DFT results

crystal & symmetry & functional & remark & result \\
\hline
C12H18N4O6U & P-1 & r2SCAN+rVV10 & - & distance to the next valence band 0.06 eV \\
GeSbSeS glass (atomic ratio Ge:Sb:Se:S = 32:20:28:20) & - & r2SCAN with HSE06's shift & a learned potential made the glass & refractive index at 1550 nm 3.437 \\
Ag$_{4}$CaSb$_{2}$ & R$\bar{3}$m & DFT (r2SCAN) & - & states at Fermi level with spin-orbit coupling 0.13 per eV per atom \\
VLiK$_{2}$O$_{4}$ & C2/m & DFT (r2SCAN) & - & rms displacement at 298 K (K, a) 0.138 Å; rms displacement at 298 K (K, b) 0.146 Å; rms displacement at 298 K (K, c) 0.121 Å; rms displacement at 298 K (Li, a) 0.129 Å; rms displacement at 298 K (Li, b) 0.111 Å; rms displacement at 298 K (Li, c) 0.122 Å \\